Simulation summary

Calculations on orthorhombic Pd₅Ge (space group No. 65) with DFT-r2SCAN yield a nearest neighbours (Pd–Ge) of 2.66 Å and a nearest neighbours (Pd–Pd) of 2.67 Å.